Computed values

[r2SCAN+rVV10] C13H10CdFNO5 (P-1, no. 2): elastic modulus c45 = 0.9 GPa, elastic modulus c46 = -2.0 GPa, elastic modulus c56 = -2.8 GPa
[r2SCAN+rVV10] Ba2YSb2 (Ibam, no. 72): elastic modulus c11 = 37.3 GPa, elastic modulus c12 = 30.7 GPa, elastic modulus c13 = 27.7 GPa, elastic modulus c22 = 55.0 GPa, elastic modulus c23 = 14.1 GPa, elastic modulus c33 = 64.3 GPa